DFT results

phonons alone in PBEsol, at 300 K predicts that Sc₄AsSe₃ (I4/mmm, #139) has a mean free path of electrons at 300 K of 5.5 nm.